formula & symmetry & case & method & remark & result \\
\hline
tetragonal ordered Ta$_{0.375}$Nb$_{0.625}$ & P4/mmm, no. 123 & - & r²SCAN & - & unscreened plasma energy of free electrons 8.34 eV; least unscreened plasma energy over polarisations 8.09 eV; lowest plasmon 13.62 eV; plasmonic quality −ε1/ε2 at 633 nm 0.17; sunlight absorbed by an opaque piece 31 %; daylight through a 10 nm film 30 % \\
tetragonal BaPr$_{2}$CuO$_{5}$ (barium praseodymium copper oxide) & P4/mbm, no. 127 & - & r2SCAN+U & 4f levels left out & energy above hull 0.0 meV/atom; density 6.95 g/cm³; net moment without 4f moments 1 μB per formula unit \\
Al2BAs3 & P3m1 & +3% biaxial strain in the (0001) plane, other dimensions held & r²SCAN & - & mean distance to the nearest neighbour 2.308 Å; shortest distance from As to its first shell of neighbours 2.088 Å; longest distance from As to its first shell of neighbours 2.484 Å \\
cubic Zr$_{5}$Tc$_{4}$ intermetallic & I-43m, no. 217 & - & r²SCAN & - & volume 18.3 Å³ per atom \\
trigonal Ca$_{3}$TeS$_{2}$ & P-3m1, no. 164 & - & r2SCAN+rVV10 & - & vibrational free energy (50 K) 32 meV/atom; vibrational free energy (100 K) 29 meV/atom; vibrational free energy (200 K) 12 meV/atom; vibrational free energy (298 K) -16 meV/atom; vibrational free energy (600 K) -145 meV/atom; vibrational free energy (1000 K) -375 meV/atom \\
melt-quenched amorphous Co$_{68}$Nb$_{18}$Hf$_{14}$ & - & - & r²SCAN & a learned potential made the glass; some cells are partly ordered & density 10.1 g/cm³ \\
monoclinic AlWO$_{4}$ (aluminum tungsten oxide) & C2/m, no. 12 & - & derived from AMSET without the carriers' screening of phonons (r2SCAN's bands fitted to HSE06's, with spin-orbit coupling), and from the phonons' Boltzmann equation (r2SCAN+U) & - & peak figure of merit with electrons at 900 K for the lattice scaled from 300 K 0.0232 \\
LaP2 & Cc & - & r²SCAN & - & largest Pockels coefficient 2.57 pm/V; largest n3r 124 pm/V; largest n3r over the permittivity along the field 5.77 pm/V \\
Ca5Ag2Bi & I4/mcm & (001) surface & r²SCAN & - & work function 3.46 eV \\
cubic MgVO$_{2}$ (magnesium vanadium oxide) & Fd-3m, no. 227 & - & r2SCAN+U & - & field gradient Vzz (Mg) -0.31 ×10²¹ V/m²; field gradient's asymmetry (Mg) 0.41; quadrupole coupling size (Mg) 1.51 MHz; highest NQR line (Mg) 0.440 MHz; field gradient Vzz (V) 0.25 ×10²¹ V/m²; field gradient's asymmetry (V) 0.15 \\
Hf2Cr3Mn & R-3m & neutral Hf vacancy, 24-atom cell, from the pure elements & GGA-PBEsol & - & formation energy 5.05 eV \\
P4/nmm BiOCl(001) on P-3m1 Sm2O2S(0001), fit 2 & - & - & r2SCAN+rVV10 with HSE06 band edges & 4f levels left out & valence offset (film less substrate) -2.45 eV; conduction offset (film less substrate) -3.02 eV \\
Pt$_{3}$Sn(111)/Ga$_{2}$O$_{3}$(010) (β-gallia structure) & - & - & r2SCAN+rVV10 & this method failed a lab check: a work of adhesion's change between two substrates & work of separation 1.63 J/m²; work of adhesion (at most twice the metal's surface energy) 1.63 J/m²; contact angle 93 degrees \\
Fm-3m HoTe(100) on Fd-3m Si(100) & - & - & r2SCAN+rVV10 & - & shortest distance across 2.86 Å; interface dipole -1.45 eV \\
rhombohedral Mg$_{2}$BeCdS$_{4}$ (magnesium beryllium cadmium sulfide) & R3m, no. 160 & - & GGA-PBEsol & - & birefringence (extraordinary less ordinary index) -0.003 \\
2H-tungsten diselenide & P6$_{3}$/mmc, no. 194 & Pt-on-W substitution & HSE & - & zero phonon line (hole capture at charge -1) 0.83 eV; relaxation energy (hole capture at charge -1) 0.08 eV; emission peak if radiative (hole capture at charge -1) 0.76 eV; emission width at 300 K (hole capture at charge -1) 0.15 eV \\